Crystal & Space group & System & Theory & Remark & Result \\
\hline
triclinic C24H32Br2N4O6 & P-1, no. 2 & - & r2SCAN+rVV10 shifted to the HSE06 gap & - & refractive index extrapolated to infinite wavelength 1.72; high-frequency dielectric constant ε_∞ 2.95; real refractive index (589 nm) 1.76; optical birefringence (λ → ∞) 0.353; birefringence at 589 nm 0.403; Abbe number V_d 25 \\
orthorhombic LaYGaSn & Amm2, no. 38 & - & DFT (r2SCAN) & - & mean-field critical temperature 115 K; Weiss constant θ 104 K; bandwidth of spin-wave excitations 223 meV \\
amorphous La40O60 & - & scandium incorporated on the lanthanum site (Sc_La) & hybrid DFT (HSE06) & this method missed its lab check; a learned potential made the glass & standard deviation over sites of the vertical charge transition level above the VBM, charge +1 to 0 0.50 eV \\
monoclinic RbTlGeS3 & C2/m, no. 12 & - & hybrid DFT (HSE06) & - & calculated E_g 2.55 eV \\
tetragonal ScW & P4/nmm, no. 129 & - & DFT (r2SCAN) & the magnetic order is undecided & maximum magnetic moment on an individual atom 0.61 μ_B; magnetization 0.23 T; abs(P(E_F)) 26 %; energy by which FM order is favored over the best competing order 0.0 meV per magnetic atom \\
monoclinic RbCu2H3Se2O10 & C2/m, no. 12 & - & DFT (r2SCAN) & - & E_form -0.97 eV atom⁻¹ \\
SrLa2Sn9 & P4/mmm & - & DFT (r2SCAN) & - & plasma frequency ω_p 6.08 eV; v_F,rms 8.57 ×10⁵ m/s; ρ_0 × λ 12.4 ×10⁻¹⁶ Ω m²; min. plasma freq. 5.95 eV; maximum plasma frequency 6.33 eV; resistivity–mean free path product along the best axis 11.5 ×10⁻¹⁶ Ω m² \\
trigonal NiZrBr6 & P-31m, no. 162 & - & r2SCAN+U+rVV10 & - & energy above the convex hull 35 meV/atom; theoretical density 4.45 g cm⁻³ \\